Simulation summary

- tetragonal Fe$_2$MnCrN (space group #123): r²SCAN per-atom electron population of the occupied N(2p) states 4.3, E$_F$-referenced center of mass of the occupied N 2p partial DOS -6.45 eV
- tetragonal Ag$_2$RbSbSe$_4$ (space group #121): r²SCAN+rVV10 per-atom electron population of the occupied Sb(5p) states 2.6, per-atom electron population of the occupied Se(4p) states 4.7, centroid of the occupied Se 4p PDOS (E$_{VBM}$ = 0) -2.97 eV